Computed values

With r²SCAN, we obtain for SrCuZn(PO4)2 (No. 2) a total magnetic moment per atom of 0.00 Bohr magnetons per atom.